Simulation summary

SnRbBSe3 (Cm) | r2SCAN+rVV10 | ΔHf: -0.58 eV per atom
Mg2ScH6 (I4/mmm) | PBE | ΔHf: -0.28 eV per atom
cadmium(II) telluride (CdTe) (Fddd) | PBE | ΔHf: -0.32 eV per atom; vs lab value: CdTe (F-43m): formation enthalpy = -92.5 kJ/mol, or -0.479 eV/atom (single crystal, 298 K)
GeTe (Pnma) | r2SCAN+D4 | ΔHf: -0.02 eV per atom; vs lab value: GeTe (R3m): formation enthalpy = -33.5 kJ/mol
AuNiKF6 (I-4m2) | r2SCAN+U | ΔHf: -1.92 eV per atom
Hf3Cu4Sn4 (C2/m) | r2SCAN | ΔHf: -0.18 eV per atom
Rb2HfB2O6 (R-3m) | r2SCAN | ΔHf: -2.84 eV per atom
PdNa2S2 (Cmc21) | rev-vdW-DF2 | ΔHf: -0.89 eV per atom